With PBEsol+DMFT at 600 K, we obtain for Cr1 Mg1 O7 P2 (C2, no. 5) a relative DMFT spectral weight of the magnetic ions at the poorer gap edge (taken as 0 for no gap or a gap set by a wide band) of 84 % and a mean persistent Cr moment (DMFT) of 3.9 μ_B.
With PBEsol+DMFT at 600 K, we obtain for Li4 Ni1 O8 Rh3 (R-3m, no. 166) (double counting: following, kelvin: 600) a relative DMFT spectral weight of the magnetic ions at the poorer gap edge (taken as 0 for no gap or a gap set by a wide band) of 0.0 %.